Q: What does HSE06+D3(BJ) give for Ti3TeS5 [Cm]?
A: The conventional cell volume (Z = 2) is 348.2 Å³.

Q: What does HSE06 hybrid DFT give for IrTiSi [P-6m2, no. 187]?
A: The unit-cell volume is 42.51 Å³ and the number of atoms in the cell is 3.

Task: estimate the PBEsol+D3 result for Ga3P2N [I-4m2, no. 119].
Answer: unit cell volume (12 atoms) 202.7 Å³

Task: estimate the DFT-LDA result for GaAl3P3As [R3m].
Answer: conventional cell volume (hexagonal axes) 494.2 Å³ and number of formula units Z 3